Task: estimate the MACE-MPA-0 (machine-learned potential) result for BaAg2SiS3Se (space group Cm, monoclinic).
Answer: unit cell volume (Z = 2) 388.6 Å³

Task: estimate the r2SCAN+rVV10 result for CsFe2Se3 (space group Cmcm, orthorhombic).
Answer: unit cell volume 659.3 Å³ and number of formula units Z 4

Q: What does r2SCAN+rVV10 give for La2GaO2Cl (space group P4/nmm)?
A: The unit cell volume (12 atoms) is 249.8 Å³ and the volume per atom is 20.82 Å³.

Task: estimate the r2SCAN+rVV10 result for Na2BaSi2O6 (space group P2_1, monoclinic).
Answer: unit cell volume 303.8 Å³ and number of formula units Z 2

Task: estimate the r2SCAN result for MgLa2Zn (space group P4/mmm, tetragonal).
Answer: unit cell volume 115.4 Å³ and number of formula units Z 1

Q: What does PBEsol give for C14 Laves phase TiFe2 (space group P63/mmc)?
A: The unit cell volume is 141.9 Å³ and the number of atoms in the cell is 12.

Q: What does PBEsol give for Au3Cu3Ga (space group P63/m)?
A: The unit cell volume is 204.4 Å³ and the number of formula units Z is 2.

Q: What does PBEsol give for pyrite-type PtSb2 (space group Pa-3, cubic)?
A: The unit cell volume is 269.8 Å³ and the number of atoms in the cell is 12.

Task: estimate the r2SCAN result for Zr2InB2 (space group P-6m2, hexagonal).
Answer: unit cell volume 76.65 Å³, number of atoms in the cell 5 and volume per atom 15.33 Å³

Q: What does rSCAN give for ZrSnO4 (space group Pnc2, orthorhombic)?
A: The unit cell volume (Z = 2) is 145.9 Å³.

Q: What does r2SCAN+rVV10 give for Hf2PS2 (space group P63/mmc)?
A: The unit cell volume is 208.2 Å³ and the number of atoms in the cell is 10.

Task: estimate the vdW-DF2 result for Rb2HgSe (space group Fm-3m).
Answer: unit cell volume 603.1 Å³, number of formula units Z 4 and volume per atom 37.69 Å³

Q: What does PET-OMat-S (machine-learned potential) give for Li (space group Fm-3m, cubic)?
A: The unit cell volume (4 atoms) is 80.34 Å³ and the volume per atom is 20.09 Å³.

Task: estimate the SevenNet-0 (machine-learned potential) result for PdPtGeSi (space group Pm, monoclinic).
Answer: unit cell volume 128.0 Å³ and number of atoms in the cell 8

Task: estimate the PET-OMat-S (machine-learned potential) result for CaNiC (space group P42/mmc).
Answer: unit cell volume (6 atoms) 96.11 Å³

Q: What does PET-OMAD-S (machine-learned potential) give for Pt3Hg (space group Pm-3m)?
A: The unit cell volume is 63.99 Å³, the number of atoms in the cell is 4 and the volume per atom is 16.00 Å³.